Na1 Ni2 S2 (space group P$\bar{3}$m1, no. 164) / r²SCAN / net magnetic moment 0.00 μB/formula unit
Mg3 O5 Zr1 (space group Pc, no. 7) / r2SCAN+rVV10 / net magnetic moment 0.00 μB/formula unit
La1 Na2 Nd1 Te4 (space group Cm, no. 8) / r²SCAN (remark: 4f moments left out) / net magnetic moment 0.00 μB/formula unit
Al1 Fe1 Mn1 Pt1 (space group F$\bar{4}$3m, no. 216) / RPBE / net magnetic moment 4.06 μB/formula unit
Ga2 Gd1 Ni1 (space group Cmcm, no. 63) / r²SCAN / net magnetic moment 7.26 μB/formula unit
Ir1 Li1 Mn1 O6 (space group P312, no. 149) / HSE06 (remark: doubtful: the run may have ended in a false, metastable or unconverged electronic or spin state; another spin order may be lower) / net magnetic moment 3.00 μB/formula unit
Al5 Co1 Cu1 Ir1 Ru2 (space group Pm, no. 6) / PBEsol / net magnetic moment 0.17 μB/formula unit
Cr3 Hf2 N6 Zr1 (space group Amm2, no. 38) / PBEsol (remark: another spin order may be lower) / net magnetic moment 7.68 μB/formula unit
Fe4 Mn1 Si2 V1 (space group I4$_{1}$/amd, no. 141) / PBE / net magnetic moment 3.94 μB/formula unit
CuTiO2(TeO3) (space group Pna21) / r2SCAN+rVV10 / net magnetic moment 0.00 μB/formula unit
Mn4Pd9In3 (space group I4/mmm) / r²SCAN / net magnetic moment 0.00 μB/formula unit
Fe4 Hf3 Lu1 O12 (space group Cmcm, no. 63) / r2SCAN+U / net magnetic moment 0.00 μB/formula unit
hexagonal sodium bismuth fluoride / r²SCAN / net magnetic moment 0.00 μB/formula unit
Co1 Ta1 (space group P$\bar{6}$m2, no. 187) / LDA / net magnetic moment 0.50 μB/formula unit
N3 Sc2 Zr2 (space group C2/m, no. 12) / r²SCAN / net magnetic moment 0.00 μB/formula unit
Mn3PdPt2Ni6 (space group C2/m) / r2SCAN+rVV10 (remark: another spin order may be lower) / net magnetic moment 16.29 μB/formula unit